Q: What does PET-OMat-S (machine-learned potential) give for Nb2V3Ru3 (#65)?
A: The conventional cell volume (16 atoms) is 237.0 Å³.

Q: What does MACE-MPA-0 (machine-learned potential) give for SnCd2Se2Te (#71)?
A: The conventional cell volume (12 atoms) is 320.2 Å³.

Q: What does DFT-r2SCAN give for Y2MgHfS6 (P21/c)?
A: The conventional cell volume (Z = 2) is 422.0 Å³.

Q: What does HISS give for HfTa3Ga4Sb4 (#107)?
A: The conventional cell volume is 462.0 Å³, the number of formula units Z is 2 and the volume per atom is 19.25 Å³.

Task: estimate the PET-OMat-S (machine-learned potential) result for fcc iridium.
Answer: conventional cell volume (4 atoms) 58.06 Å³

Q: What does DFT-r2SCAN give for lithium orthoniobate (#31)?
A: The conventional cell volume is 178.4 Å³ and the number of formula units Z is 2.

Q: What does PET-OMAD-S (machine-learned potential) give for Rb2ZnGeTe4 (#121)?
A: The conventional cell volume (16 atoms) is 525.0 Å³ and the volume per atom is 32.81 Å³.

Q: What does DFT-HSE06 give for Si7Ge9 (#156)?
A: The conventional cell volume is 345.1 Å³, the number of formula units Z is 1 and the volume per atom is 21.57 Å³.